{"formula": "C3H12CuN2O9S", "sg": "P-1", "xc": "r²SCAN+rVV10", "C 2p orbital occupancy per atom": 2.2, "C 2p-band center vs. VBM (occupied states) [eV]": -6.40, "O 2p orbital occupancy per atom": 4.9, "O 2p-band center vs. VBM (occupied states) [eV]": -4.37, "S 3p orbital occupancy per atom": 1.2, "S 3p-band center vs. VBM (occupied states) [eV]": -6.85}
{"formula": "Pd6Au5Sn", "sg": "No. 71", "xc": "r2SCAN", "Pd 4d orbital occupancy per atom": 9.4, "EF-referenced center of mass of the occupied Pd 4d partial DOS [eV]": -2.45, "Au 5d orbital occupancy per atom": 9.7, "EF-referenced center of mass of the occupied Au 5d partial DOS [eV]": -3.98, "Sn 5s orbital occupancy per atom": 1.4, "EF-referenced center of mass of the occupied Sn 5s partial DOS [eV]": -8.18}
{"formula": "SrGaF5", "sg": "I4/m", "xc": "r2SCAN", "Ga 4s orbital occupancy per atom": 0.4, "Ga 4s-band center vs. VBM (occupied states) [eV]": -5.09, "Ga 4p orbital occupancy per atom": 0.5, "Ga 4p-band center vs. VBM (occupied states) [eV]": -2.98, "F 2p orbital occupancy per atom": 5.7, "F 2p-band center vs. VBM (occupied states) [eV]": -1.46}
{"formula": "CaLa2CoSn", "sg": "P4/mmm", "xc": "r2SCAN", "La 5d orbital occupancy per atom": 2.4, "EF-referenced center of mass of the occupied La 5d partial DOS [eV]": -1.82, "La 4f orbital occupancy per atom": 0.2, "EF-referenced center of mass of the occupied La 4f partial DOS [eV]": -1.32, "Co 3d orbital occupancy per atom": 8.1, "EF-referenced center of mass of the occupied Co 3d partial DOS [eV]": -1.90}
{"formula": "C12H12ClNO5", "sg": "P21", "xc": "r²SCAN+rVV10", "N 2p orbital occupancy per atom": 3.8, "N 2p-band center vs. VBM (occupied states) [eV]": -5.89, "Cl 3p orbital occupancy per atom": 5.1, "Cl 3p-band center vs. VBM (occupied states) [eV]": -2.99}
{"formula": "AcO(OH)", "sg": "No. 4", "xc": "r2SCAN", "H 1s orbital occupancy per atom": 0.3, "H 1s-band center vs. VBM (occupied states) [eV]": -5.36}
{"formula": "AuZn8Ga2", "sg": "No. 12", "xc": "r2SCAN", "Au 5d orbital occupancy per atom": 9.7, "EF-referenced center of mass of the occupied Au 5d partial DOS [eV]": -5.60, "Zn 3d orbital occupancy per atom": 10, "EF-referenced center of mass of the occupied Zn 3d partial DOS [eV]": -7.87, "Ga 4s orbital occupancy per atom": 1.7, "EF-referenced center of mass of the occupied Ga 4s partial DOS [eV]": -6.47}
{"formula": "Eu2Pt3Sn5", "sg": "No. 36", "xc": "r2SCAN", "Eu 5d orbital occupancy per atom": 1.9, "EF-referenced center of mass of the occupied Eu 5d partial DOS [eV]": -3.47, "Eu 4f orbital occupancy per atom": 6.8, "EF-referenced center of mass of the occupied Eu 4f partial DOS [eV]": -0.35, "Pt 5d orbital occupancy per atom": 9.0, "EF-referenced center of mass of the occupied Pt 5d partial DOS [eV]": -3.66}
{"formula": "ZrCuSiAs", "sg": "No. 129", "xc": "r2SCAN", "Zr 4d orbital occupancy per atom": 3.2, "EF-referenced center of mass of the occupied Zr 4d partial DOS [eV]": -3.04, "Cu 3d orbital occupancy per atom": 9.7, "EF-referenced center of mass of the occupied Cu 3d partial DOS [eV]": -3.70, "Si 3p orbital occupancy per atom": 2.8, "EF-referenced center of mass of the occupied Si 3p partial DOS [eV]": -3.71}
{"formula": "Hf3Mn2In", "sg": "P4/mmm", "xc": "r2SCAN", "Hf 5d orbital occupancy per atom": 3.1, "EF-referenced center of mass of the occupied Hf 5d partial DOS [eV]": -2.12, "Mn 3d orbital occupancy per atom": 6.0, "EF-referenced center of mass of the occupied Mn 3d partial DOS [eV]": -1.29, "In 5s orbital occupancy per atom": 1.0, "EF-referenced center of mass of the occupied In 5s partial DOS [eV]": -6.47}
{"formula": "PbY2O2", "sg": "No. 139", "xc": "r2SCAN", "O 2p orbital occupancy per atom": 4.9, "EF-referenced center of mass of the occupied O 2p partial DOS [eV]": -4.57}
{"formula": "RbZnSnCl5", "sg": "No. 15", "xc": "r²SCAN+rVV10", "Rb 4p orbital occupancy per atom": 6.0, "Rb 4p-band center vs. VBM (occupied states) [eV]": -9.98, "Zn 3d orbital occupancy per atom": 10, "Zn 3d-band center vs. VBM (occupied states) [eV]": -6.39, "Sn 5s orbital occupancy per atom": 2.0, "Sn 5s-band center vs. VBM (occupied states) [eV]": -4.71}
{"formula": "Co2PdSn4", "sg": "R-3m", "xc": "r2SCAN", "Sn 5p orbital occupancy per atom": 2.6, "EF-referenced center of mass of the occupied Sn 5p partial DOS [eV]": -3.41}
{"formula": "(NH4)2CrF6", "sg": "P-3m1", "xc": "r²SCAN+U+rVV10", "F 2p orbital occupancy per atom": 5.6, "F 2p-band center vs. VBM (occupied states) [eV]": -2.92}
{"formula": "Ca2Au3GaGe4", "sg": "No. 115", "xc": "r2SCAN", "Au 5d orbital occupancy per atom": 9.6, "EF-referenced center of mass of the occupied Au 5d partial DOS [eV]": -5.41, "Ga 4s orbital occupancy per atom": 1.2, "EF-referenced center of mass of the occupied Ga 4s partial DOS [eV]": -6.92, "Ga 4p orbital occupancy per atom": 2.2, "EF-referenced center of mass of the occupied Ga 4p partial DOS [eV]": -4.71}
{"formula": "Y4GaSnO", "sg": "No. 63", "xc": "r2SCAN", "Y 4d orbital occupancy per atom": 1.8, "EF-referenced center of mass of the occupied Y 4d partial DOS [eV]": -2.39, "Ga 4s orbital occupancy per atom": 1.2, "EF-referenced center of mass of the occupied Ga 4s partial DOS [eV]": -6.19, "Ga 4p orbital occupancy per atom": 2.7, "EF-referenced center of mass of the occupied Ga 4p partial DOS [eV]": -1.52}
{"formula": "Ba6Se3SBr2", "sg": "No. 12", "xc": "r²SCAN+rVV10", "Ba 5p orbital occupancy per atom": 6.0, "EF-referenced center of mass of the occupied Ba 5p partial DOS [eV]": -14.85, "Se 4p orbital occupancy per atom": 5.4, "EF-referenced center of mass of the occupied Se 4p partial DOS [eV]": -3.83, "S 3p orbital occupancy per atom": 5.4, "EF-referenced center of mass of the occupied S 3p partial DOS [eV]": -3.92}
{"formula": "VNi6Ir", "sg": "No. 38", "xc": "r2SCAN", "V 3d orbital occupancy per atom": 3.9, "EF-referenced center of mass of the occupied V 3d partial DOS [eV]": -2.71, "Ni 3d orbital occupancy per atom": 8.8, "EF-referenced center of mass of the occupied Ni 3d partial DOS [eV]": -2.25, "Ir 5d orbital occupancy per atom": 8.0, "EF-referenced center of mass of the occupied Ir 5d partial DOS [eV]": -3.79}
{"formula": "V6RuSi", "sg": "No. 200", "xc": "r2SCAN", "V 3d orbital occupancy per atom": 4.0, "EF-referenced center of mass of the occupied V 3d partial DOS [eV]": -1.81, "Ru 4d orbital occupancy per atom": 7.3, "EF-referenced center of mass of the occupied Ru 4d partial DOS [eV]": -3.20, "Si 3p orbital occupancy per atom": 3.1, "EF-referenced center of mass of the occupied Si 3p partial DOS [eV]": -3.92}
{"formula": "ZrRh3Ga2", "sg": "P-3m1", "xc": "r2SCAN", "Ga 4p orbital occupancy per atom": 2.2, "EF-referenced center of mass of the occupied Ga 4p partial DOS [eV]": -4.21}
{"formula": "Y2GaTe", "sg": "Cmcm", "xc": "r²SCAN+rVV10", "Y 4d orbital occupancy per atom": 2.1, "EF-referenced center of mass of the occupied Y 4d partial DOS [eV]": -2.31, "Ga 4s orbital occupancy per atom": 1.1, "EF-referenced center of mass of the occupied Ga 4s partial DOS [eV]": -6.19, "Ga 4p orbital occupancy per atom": 2.4, "EF-referenced center of mass of the occupied Ga 4p partial DOS [eV]": -1.86}
{"formula": "LaScPt2Ga2", "sg": "P-3m1", "xc": "r2SCAN", "La 5d orbital occupancy per atom": 2.0, "EF-referenced center of mass of the occupied La 5d partial DOS [eV]": -2.48, "La 4f orbital occupancy per atom": 0.2, "EF-referenced center of mass of the occupied La 4f partial DOS [eV]": -1.69, "Sc 3d orbital occupancy per atom": 1.8, "EF-referenced center of mass of the occupied Sc 3d partial DOS [eV]": -2.43}
{"formula": "PdV3O9", "sg": "No. 15", "xc": "r2SCAN", "Pd 4d orbital occupancy per atom": 7.9, "Pd 4d-band center vs. VBM (occupied states) [eV]": -3.58, "V 3d orbital occupancy per atom": 2.9, "V 3d-band center vs. VBM (occupied states) [eV]": -4.48, "O 2p orbital occupancy per atom": 4.7, "O 2p-band center vs. VBM (occupied states) [eV]": -3.62}
{"formula": "Rb2GeTeSe2", "sg": "No. 12", "xc": "r²SCAN+rVV10", "Rb 4p orbital occupancy per atom": 6.0, "Rb 4p-band center vs. VBM (occupied states) [eV]": -10.67, "Ge 4s orbital occupancy per atom": 1.3, "Ge 4s-band center vs. VBM (occupied states) [eV]": -9.22, "Ge 4p orbital occupancy per atom": 2.3, "Te 5s orbital occupancy per atom": 1.8}